{"formula": "monoclinic Au3Cu2Pd2", "sg": "#12", "xc": "DFT-r2SCAN", "principal component of the electric field gradient at the palladium site [×10²¹ V/m²]": 1.17, "asymmetry parameter η of the Pd EFG tensor": 0.30, "unsigned quadrupole coupling constant (QCC) of Pd [MHz]": 18.7, "maximum palladium nuclear quadrupole resonance (NQR) frequency [MHz]": 5.52, "principal component of the electric field gradient at the copper site [×10²¹ V/m²]": -1.04, "asymmetry parameter η of the Cu EFG tensor": 0.40}
{"formula": "tetragonal HgRb2TeO4", "sg": "#82", "xc": "r2SCAN+rVV10", "principal component of the electric field gradient at the tellurium site [×10²¹ V/m²]": -1.93, "asymmetry parameter η of the Te EFG tensor": 0.00, "principal component of the electric field gradient at the oxygen site [×10²¹ V/m²]": 14.3, "asymmetry parameter η of the O EFG tensor": 0.04, "unsigned quadrupole coupling constant (QCC) of O [MHz]": 8.87, "maximum oxygen nuclear quadrupole resonance (NQR) frequency [MHz]": 2.66}
{"formula": "hexagonal In2PtHf6", "sg": "#189", "xc": "DFT-r2SCAN", "principal component of the electric field gradient at the indium site [×10²¹ V/m²]": 18.0, "asymmetry parameter η of the In EFG tensor": 0.00, "unsigned quadrupole coupling constant (QCC) of In [MHz]": 336, "maximum indium nuclear quadrupole resonance (NQR) frequency [MHz]": 56.0}
{"formula": "monoclinic VGa2Cl8", "sg": "#15", "xc": "r2SCAN+U+rVV10", "principal component of the electric field gradient at the gallium site [×10²¹ V/m²]": -5.00, "asymmetry parameter η of the Ga EFG tensor": 0.58, "unsigned quadrupole coupling constant (QCC) of Ga [MHz]": 20.7, "maximum gallium nuclear quadrupole resonance (NQR) frequency [MHz]": 10.9, "principal component of the electric field gradient at the vanadium site [×10²¹ V/m²]": -0.35, "asymmetry parameter η of the V EFG tensor": 0.06}
{"formula": "triclinic C20H20MnN6O10", "sg": "#2", "xc": "r2SCAN+rVV10", "principal component of the electric field gradient at the manganese site [×10²¹ V/m²]": -5.93, "asymmetry parameter η of the Mn EFG tensor": 0.28, "unsigned quadrupole coupling constant (QCC) of Mn [MHz]": 47.3, "maximum manganese nuclear quadrupole resonance (NQR) frequency [MHz]": 14.0}
{"formula": "UAu2Al", "sg": "Pnma", "xc": "DFT-r2SCAN", "principal component of the electric field gradient at the aluminum site [×10²¹ V/m²]": -0.46, "unsigned quadrupole coupling constant (QCC) of Al [MHz]": 1.62, "maximum aluminum nuclear quadrupole resonance (NQR) frequency [MHz]": 0.480}
{"formula": "hexagonal Al3AuY3Ge2", "sg": "#189", "xc": "DFT-r2SCAN", "principal component of the electric field gradient at the yttrium site [×10²¹ V/m²]": 1.26, "principal component of the electric field gradient at the aluminum site [×10²¹ V/m²]": -0.81, "asymmetry parameter η of the Al EFG tensor": 0.87, "unsigned quadrupole coupling constant (QCC) of Al [MHz]": 2.86, "maximum aluminum nuclear quadrupole resonance (NQR) frequency [MHz]": 0.773}
{"formula": "monoclinic C9H12N2O", "sg": "#4", "xc": "r2SCAN+rVV10", "principal component of the electric field gradient at the oxygen site [×10²¹ V/m²]": -13.9, "asymmetry parameter η of the O EFG tensor": 0.49, "unsigned quadrupole coupling constant (QCC) of O [MHz]": 8.58, "maximum oxygen nuclear quadrupole resonance (NQR) frequency [MHz]": 2.47}
{"formula": "tetragonal AlCuAc2O6", "sg": "#123", "xc": "DFT-r2SCAN", "principal component of the electric field gradient at the copper site [×10²¹ V/m²]": 1.98, "asymmetry parameter η of the Cu EFG tensor": 0.00, "unsigned quadrupole coupling constant (QCC) of Cu [MHz]": 10.5, "maximum copper nuclear quadrupole resonance (NQR) frequency [MHz]": 5.25, "principal component of the electric field gradient at the aluminum site [×10²¹ V/m²]": -0.26, "asymmetry parameter η of the Al EFG tensor": 0.00}
{"formula": "tetragonal Al4Zn3Sr2Si", "sg": "#115", "xc": "DFT-r2SCAN", "principal component of the electric field gradient at the strontium site [×10²¹ V/m²]": -2.21, "asymmetry parameter η of the Sr EFG tensor": 0.94, "unsigned quadrupole coupling constant (QCC) of Sr [MHz]": 16.3, "maximum strontium nuclear quadrupole resonance (NQR) frequency [MHz]": 2.51, "principal component of the electric field gradient at the silicon site [×10²¹ V/m²]": -2.82, "asymmetry parameter η of the Si EFG tensor": 0.00}
{"formula": "tetragonal gallium bismuthide (GaBi)", "sg": "#129", "xc": "r2SCAN+rVV10", "principal component of the electric field gradient at the gallium site [×10²¹ V/m²]": -3.38, "asymmetry parameter η of the Ga EFG tensor": 0.00, "unsigned quadrupole coupling constant (QCC) of Ga [MHz]": 14.0, "maximum gallium nuclear quadrupole resonance (NQR) frequency [MHz]": 6.98, "principal component of the electric field gradient at the bismuth site [×10²¹ V/m²]": -5.18, "asymmetry parameter η of the Bi EFG tensor": 0.00}
{"formula": "RbPO2F2", "sg": "Pnma", "xc": "DFT-r2SCAN", "principal component of the electric field gradient at the rubidium site [×10²¹ V/m²]": 2.27, "asymmetry parameter η of the Rb EFG tensor": 0.16, "unsigned quadrupole coupling constant (QCC) of Rb [MHz]": 7.33, "maximum rubidium nuclear quadrupole resonance (NQR) frequency [MHz]": 3.68, "principal component of the electric field gradient at the phosphorus site [×10²¹ V/m²]": -10.4, "asymmetry parameter η of the P EFG tensor": 0.47}